Simulation summary

Within r²SCAN, CdAlIO6 in P-31c is found to have a Cv (T = 50 K) of 22.5 J/(mol K), a Cv (T = 100 K) of 56.7 J/(mol K), a Cv (T = 200 K) of 117.9 J/(mol K), a Cv (T = 298 K) of 157.5 J/(mol K), a Cv (T = 600 K) of 202.5 J/(mol K) and a Cv (T = 1000 K) of 216.0 J/(mol K).
Within r²SCAN, GeSi64 in P-43m is found to have a Cv (T = 50 K) of 162 J/(mol K), a Cv (T = 100 K) of 507 J/(mol K), a Cv (T = 200 K) of 1040 J/(mol K), a Cv (T = 298 K) of 1300 J/(mol K), a Cv (T = 600 K) of 1528 J/(mol K) and a Cv (T = 1000 K) of 1586 J/(mol K).
C12H8FeMoN2O4 in P21/m was studied in r2SCAN+rVV10, where its Cv (T = 50 K) equals 59 J/(mol K), its Cv (T = 100 K) equals 123 J/(mol K), its Cv (T = 200 K) equals 218 J/(mol K), its Cv (T = 298 K) equals 297 J/(mol K), its Cv (T = 600 K) equals 470 J/(mol K) and its Cv (T = 1000 K) equals 574 J/(mol K).
CaCuSb in P63/mmc was studied in r²SCAN, where its Cv (T = 50 K) equals 28.8 J/(mol K), its Cv (T = 100 K) equals 54.9 J/(mol K), its Cv (T = 200 K) equals 68.7 J/(mol K), its Cv (T = 298 K) equals 72.0 J/(mol K), its Cv (T = 600 K) equals 74.1 J/(mol K) and its Cv (T = 1000 K) equals 74.7 J/(mol K).
Within r²SCAN, SmSF in P4/nmm is found to have a Cv (T = 50 K) of 13.5 J/(mol K), a Cv (T = 100 K) of 37.2 J/(mol K), a Cv (T = 200 K) of 60.6 J/(mol K), a Cv (T = 298 K) of 67.8 J/(mol K), a Cv (T = 600 K) of 72.9 J/(mol K) and a Cv (T = 1000 K) of 74.1 J/(mol K).
ZnCo2F6 in P-31m was studied in r2SCAN+U, where its Cv (T = 50 K) equals 29.7 J/(mol K), its Cv (T = 100 K) equals 89.1 J/(mol K), its Cv (T = 200 K) equals 163.8 J/(mol K), its Cv (T = 298 K) equals 192.6 J/(mol K), its Cv (T = 600 K) equals 216.0 J/(mol K) and its Cv (T = 1000 K) equals 221.4 J/(mol K).
zincblende cobaltous oxide (CoO) was studied in r2SCAN+U, where its Cv (T = 50 K) equals 7.4 J/(mol K), its Cv (T = 100 K) equals 17.6 J/(mol K), its Cv (T = 200 K) equals 32.0 J/(mol K), its Cv (T = 298 K) equals 39.6 J/(mol K), its Cv (T = 600 K) equals 46.8 J/(mol K) and its Cv (T = 1000 K) equals 48.8 J/(mol K). As measured, CoO (Fm-3m) has a heat capacity of 55.2 J/(mol K) (298.15 K).
CaCo2Si2 in I4/mmm was studied in r²SCAN, where its Cv (T = 50 K) equals 12.0 J/(mol K), its Cv (T = 100 K) equals 47.5 J/(mol K), its Cv (T = 200 K) equals 91.5 J/(mol K), its Cv (T = 298 K) equals 107.5 J/(mol K), its Cv (T = 600 K) equals 120.0 J/(mol K) and its Cv (T = 1000 K) equals 123.0 J/(mol K).
KZn(CO3)F in P-6c2 was studied in r²SCAN, where its Cv (T = 50 K) equals 29.4 J/(mol K), its Cv (T = 100 K) equals 69.3 J/(mol K), its Cv (T = 200 K) equals 107.1 J/(mol K), its Cv (T = 298 K) equals 124.6 J/(mol K), its Cv (T = 600 K) equals 151.9 J/(mol K) and its Cv (T = 1000 K) equals 164.5 J/(mol K).
CrAsSe3 in Pnma was studied in r2SCAN+rVV10, where its Cv (T = 50 K) equals 37.5 J/(mol K), its Cv (T = 100 K) equals 79.5 J/(mol K), its Cv (T = 200 K) equals 109.5 J/(mol K), its Cv (T = 298 K) equals 117.5 J/(mol K), its Cv (T = 600 K) equals 123.0 J/(mol K) and its Cv (T = 1000 K) equals 124.0 J/(mol K).
Within r2SCAN+rVV10, Sr3As4 in Fdd2 is found to have a Cv (T = 50 K) of 72.8 J/(mol K), a Cv (T = 100 K) of 131.6 J/(mol K), a Cv (T = 200 K) of 161.7 J/(mol K), a Cv (T = 298 K) of 168.7 J/(mol K), a Cv (T = 600 K) of 172.9 J/(mol K) and a Cv (T = 1000 K) of 174.3 J/(mol K).
Within r2SCAN+U, Sc2TiVO6 in R3 is found to have a Cv (T = 50 K) of 13 J/(mol K), a Cv (T = 100 K) of 58 J/(mol K), a Cv (T = 200 K) of 144 J/(mol K), a Cv (T = 298 K) of 189 J/(mol K), a Cv (T = 600 K) of 232 J/(mol K) and a Cv (T = 1000 K) of 243 J/(mol K).